Calculated properties

With r2SCAN, we obtain for Zr₂CSe [R3̄m, No. 166] an unscreened intraband plasma energy of 2.54 eV, a minimum unscreened plasma energy over polarizations of 0.94 eV, a lowest volume plasmon energy E_p of 19.65 eV, a solar energy absorption of an opaque layer of 50 %, a visible light transmittance of a 10 nm film of 47 % and a spectral width of the hyperbolic regime of 0.40 eV.

Calculations on Ti3TaN [C2/m] with r2SCAN yield an unscreened intraband plasma energy of 2.15 eV, a minimum unscreened plasma energy over polarizations of 1.58 eV, a lowest volume plasmon energy E_p of 18.25 eV, a localised surface plasmon Q factor (−ε_1/ε_2) for 633 nm light of 0.06, a solar energy absorption of an opaque layer of 42 % and a visible light transmittance of a 10 nm film of 24 %.

With r2SCAN, we obtain for GaCa₂Si [Amm2, No. 38] an unscreened intraband plasma energy of 2.63 eV, a minimum unscreened plasma energy over polarizations of 1.40 eV, a lowest volume plasmon energy E_p of 13.06 eV, an interband threshold energy E_ib of 0.37 eV, a solar energy absorption of an opaque layer of 56 % and a visible light transmittance of a 10 nm film of 29 %.

With r2SCAN, we obtain for GaSc₂ [P6₃/mmc, No. 194] an unscreened intraband plasma energy of 2.81 eV, a minimum unscreened plasma energy over polarizations of 2.50 eV, a lowest volume plasmon energy E_p of 14.10 eV, a solar energy absorption of an opaque layer of 49 %, a visible light transmittance of a 10 nm film of 31 % and a spectral width of the hyperbolic regime of 0.00 eV.

Calculations on Al₃AuCo₂ [P4/mmm, No. 123] with r2SCAN yield an unscreened intraband plasma energy of 6.14 eV, a minimum unscreened plasma energy over polarizations of 5.45 eV, a lowest volume plasmon energy E_p of 19.00 eV, a solar energy absorption of an opaque layer of 43 %, a visible light transmittance of a 10 nm film of 33 % and a spectral width of the hyperbolic regime of 0.00 eV.

With r2SCAN+rVV10, we obtain for BaSrLa2Se4 [P2/m] an unscreened intraband plasma energy of 3.74 eV, a minimum unscreened plasma energy over polarizations of 3.53 eV, a lowest volume plasmon energy E_p of 1.57 eV, a spectral width of the transmission window above the plasmon of 0.00 eV, a solar energy absorption of an opaque layer of 62 % and a visible light transmittance of a 10 nm film of 84 %.

Calculations on BiInAu [C2/m, No. 12] with r2SCAN+rVV10 yield an unscreened intraband plasma energy of 5.80 eV, a minimum unscreened plasma energy over polarizations of 4.73 eV, a lowest volume plasmon energy E_p of 12.16 eV, a localised surface plasmon Q factor (−ε_1/ε_2) for 633 nm light of 0.91, a solar energy absorption of an opaque layer of 25 % and a visible light transmittance of a 10 nm film of 19 %.

With r2SCAN, we obtain for AuSb2Se [C2/m] an unscreened intraband plasma energy of 8.41 eV, a minimum unscreened plasma energy over polarizations of 8.33 eV, a lowest volume plasmon energy E_p of 16.18 eV, a localised surface plasmon Q factor (−ε_1/ε_2) for 633 nm light of 2.2, a solar energy absorption of an opaque layer of 15 % and a visible light transmittance of a 10 nm film of 21 %.